First-principles data

- tetragonal Y2Zr intermetallic [I4/mmm, tetragonal]: r2SCAN meta-GGA compression modulus 40 GPa
- CdZnTeSe [R3m]: r2SCAN+rVV10 compression modulus 53 GPa
- cubic Mo3Al intermetallic [Fm-3m, cubic]: PET-OMat-S (machine-learned potential) compression modulus 213 GPa
- triclinic V6ZnGa2 intermetallic [P-1, triclinic]: r2SCAN meta-GGA compression modulus 120 GPa